Calculated properties

RaThHg2Pb2 (P-6m2) was studied in anisotropic Eliashberg theory in PBEsol, where its critical temperature within the anisotropic Migdal–Eliashberg formalism equals 0.0 K.